First-principles data

Q: What does r2SCAN+rVV10 give for AlCuNi2 (Pmmm)?
A: The unit cell volume (4 atoms) is 44.65 Å³.

Task: estimate the DFT-r2SCAN result for Sn2SiGe3 (I-4m2).
Answer: unit cell volume 312.9 Å³ and number of formula units Z 2

Task: estimate the DFT (LDA) result for WTiZrTe6 (P312).
Answer: unit cell volume (Z = 1) 224.0 Å³

Q: What does r2SCAN+D4 give for Fe5Tb3O12 (Ia-3d)?
A: The unit cell volume is 1882 Å³, the number of formula units Z is 8 and the volume per atom is 11.76 Å³.

Task: estimate the DFT-PBE result for AlGa3HgMg5 (R3m).
Answer: unit cell volume (hexagonal axes) 598.5 Å³ and number of formula units Z 3

Task: estimate the DFT-r2SCAN result for SrPdAg2In (Imm2).
Answer: unit cell volume (Z = 2) 231.2 Å³

Q: What does DFT-PBEsol give for AlZr3O (Cmcm)?
A: The unit cell volume (20 atoms) is 336.9 Å³.

Task: estimate the DFT-PBEsol result for Hg2Pb3Se2Te3 (Immm).
Answer: unit cell volume (Z = 2) 583.0 Å³

Q: What does DFT-PBEsol give for Al3Sc5 (I4/mcm)?
A: The unit cell volume is 661.6 Å³ and the number of formula units Z is 4.

Task: estimate the DFT-HSE06 result for Bi3GaO6 (Cmc21).
Answer: unit cell volume (Z = 4) 631.2 Å³

Task: estimate the PET-MAD-S 1.6 (machine-learned potential) result for antiperovskite AlCo3C.
Answer: unit cell volume (Z = 1) 50.16 Å³ and volume per atom 10.03 Å³

Task: estimate the DFT-r2SCAN result for IrCo4Ti (F-43m).
Answer: unit cell volume 290.6 Å³ and number of formula units Z 4

Q: What does DFT-HSE06 give for ZnAc2O4 (I4/mmm)?
A: The unit cell volume (Z = 2) is 207.5 Å³.

Q: What does SevenNet-l3i5 (machine-learned potential) give for ZnCdO2 (Cmmm)?
A: The unit cell volume is 245.0 Å³ and the number of formula units Z is 4.

Q: What does PET-OMAD-S (machine-learned potential) give for NaGaSiO4 (I-4)?
A: The unit cell volume is 190.5 Å³, the number of formula units Z is 2 and the volume per atom is 13.61 Å³.

Q: What does r2SCAN+U give for cubic SrVO3 (Pm-3m)?
A: The unit cell volume is 56.80 Å³ and the number of atoms in the cell is 5.

Q: What does DFT-PBEsol give for Al2InP2Sb (Imm2)?
A: The unit cell volume (12 atoms) is 295.0 Å³.

Q: What does r2SCAN+D3(BJ) give for Sn2NbZrTe2Se6 (Pm)?
A: The unit cell volume is 333.8 Å³ and the number of atoms in the cell is 12.

Q: What does DFT (LDA) give for SnSc2Te (R3m)?
A: The unit cell volume (hexagonal axes) is 288.2 Å³ and the number of atoms in the cell is 12.

Q: What does HSE06+D3 give for As2O3 (P321)?
A: The unit cell volume is 88.40 Å³ and the number of formula units Z is 1.

Q: What does rVV10 give for MnCoS2 (P-4m2)?
A: The unit cell volume is 66.44 Å³ and the number of atoms in the cell is 4.

Task: estimate the MACE-MPA-0 (machine-learned potential) result for AlSrBr6 (Fm-3m).
Answer: unit cell volume (32 atoms) 1402 Å³ and volume per atom 43.80 Å³

Task: estimate the MACE-MPA-0 (machine-learned potential) result for Ga2CuIn (P4/mmm) (remark: doubtful: it relaxed to a cell whose proportions differ from the given one's by over 8%).
Answer: unit cell volume (Z = 1) 74.98 Å³

Task: estimate the r2SCAN+rVV10 result for EuNaRb2Cl6 (Fm-3m).
Answer: unit cell volume (40 atoms) 1202 Å³ and volume per atom 30.04 Å³